Calculated properties

With r2SCAN, we obtain for La2O2(O2) in Immm an isochoric molar heat capacity at 50 K of 24.0 J/(mol K), an isochoric molar heat capacity at 100 K of 64.2 J/(mol K), an isochoric molar heat capacity at 200 K of 108.0 J/(mol K), an isochoric molar heat capacity at 298 K of 126.0 J/(mol K), an isochoric molar heat capacity at 600 K of 142.2 J/(mol K) and an isochoric molar heat capacity at 1000 K of 147.0 J/(mol K).
Calculations on CoNiPt₂ in No. 123 with r2SCAN yield a distance to the convex hull of 0.0 meV/atom, an E_coh per atom of 5.33 eV atom⁻¹, a N(EF) of 0.72 per eV per atom, a γ_bare of 6.80 mJ/(mol K²), a D_calc of 15.84 g cm⁻³ and a spin-orbit-corrected formation energy per atom of -0.134 eV atom⁻¹.
With r2SCAN, we obtain for Ca₈Mg₂Ir in No. 12 a distance to the convex hull of 62 meV/atom, an E_coh per atom of 2.58 eV atom⁻¹, a N(EF) of 0.89 per eV per atom, a γ_bare of 23.1 mJ/(mol K²), a D_calc of 2.52 g cm⁻³ and a spin-orbit-corrected formation energy per atom of -0.095 eV atom⁻¹.
Calculations on SrAg₂SnSe₂S₂ in No. 5 with r2SCAN+rVV10 yield a vib. entropy (50 K) of 66.4 J/(mol K), a vib. entropy (100 K) of 148.8 J/(mol K), a vib. entropy (200 K) of 263.2 J/(mol K), a vib. entropy (298 K) of 336.8 J/(mol K), a vib. entropy (600 K) of 472.8 J/(mol K) and a vib. entropy (1000 K) of 573.6 J/(mol K).